{"compound": "tetragonal Ce2CuO4", "space_group": "I4/mmm", "method": "SevenNet-l3i5 (machine-learned potential)", "volume per atom [Å3/atom]": 13.5}
{"compound": "tetragonal MnIrAl2", "space_group": "I4/mmm", "method": "r²SCAN", "maximum magnetic moment on an individual atom [μ_B]": 3.34, "saturation magnetization [T]": 0.00, "magnitude of the spin polarisation of the Fermi-level density of states [%]": 0.00, "energy by which FM order is favored over the best competing order [meV per magnetic atom]": -215}
{"compound": "cubic holmium hydride oxide", "space_group": "F-43m", "system": "conduction electrons", "method": "r2SCAN + spin-orbit coupling", "thermopower S with 1e+18 carriers/cm³ at 600 K [uV/K]": -702, "thermopower S with 1e+19 carriers/cm³ at 600 K [uV/K]": -504, "thermopower S with 1e+20 carriers/cm³ at 600 K [uV/K]": -310, "thermopower S with 1e+21 carriers/cm³ at 600 K [uV/K]": -144}
{"compound": "paratellurite-type TeO2(100) with a Pt(111) overlayer", "method": "r2SCAN+rVV10", "equilibrium interfacial distance d_0 [Å]": 1.95}
{"compound": "orthorhombic SrPdIn3", "space_group": "Pnma", "method": "r²SCAN", "nearest-neighbour bond length d(Pd–In) [Å]": 2.69, "nearest-neighbour bond length d(Sr–In) [Å]": 3.38}
{"compound": "rock-salt GdSb(100)/zinc-blende AlSb(100) interface", "method": "r2SCAN+rVV10 with HSE06 band edges", "remark": "this method failed a lab check: a barrier's change between two metals on one substrate; 4f levels left out", "Schottky barrier to the conduction band [eV]": 1.50, "Schottky barrier to the valence band [eV]": 0.06}
{"compound": "cubic LaPtAuIn", "space_group": "F-43m", "method": "r²SCAN", "perceptual lightness L*": 78, "a* (CIELAB colour)": 11, "b*": 21, "C*_ab": 23}
{"compound": "BN", "space_group": "P63/mmc", "system": "electrons", "method": "HSE06 + spin-orbit coupling", "thermopower S with 1e+18 carriers/cm³ at 900 K [uV/K]": -700, "thermopower S with 1e+19 carriers/cm³ at 900 K [uV/K]": -502, "thermopower S with 1e+20 carriers/cm³ at 900 K [uV/K]": -306, "thermopower S with 1e+21 carriers/cm³ at 900 K [uV/K]": -132}
{"compound": "orthorhombic LaSbS", "space_group": "Pmmn", "system": "on the lattice of LaAsS", "method": "r²SCAN", "remark": "doubtful", "real refractive index (589 nm)": 2.351, "extinction coefficient at 589 nm": 1.806}
{"compound": "Ti6Nb3Au", "space_group": "P21/m", "method": "r²SCAN", "density of electronic states at ε_F [per eV per atom]": 1.08}
{"compound": "PtHg4", "space_group": "Im-3m", "method": "r2SCAN + spin-orbit coupling", "remark": "The undoped crystal's own electrons and holes change the coefficient by 10 μV/K or more up to 10²¹ per cm³ at 300 K, up to 10²¹ at 600 K and up to 10²¹ at 900 K, and the second set's often at heavier doping and lower temperature too. Those values hang on the overlap, and on giving electrons and holes the same relaxation time. HSE06 gives these bands no gap", "equilibrium electron-hole pair density of the undoped crystal at 300 K [cm^-3]": 6.1e+20, "equilibrium electron-hole pair density of the undoped crystal at 600 K [cm^-3]": 6.5e+20, "equilibrium electron-hole pair density of the undoped crystal at 900 K [cm^-3]": 7e+20}
{"compound": "cubic TiRhPdIn", "space_group": "F-43m", "method": "r²SCAN", "plasma frequency [eV]": 3.75, "rms band velocity at the Fermi level [×10⁵ m/s]": 3.21, "λ × ρ_0 [×10⁻¹⁶ Ω m²]": 11.8}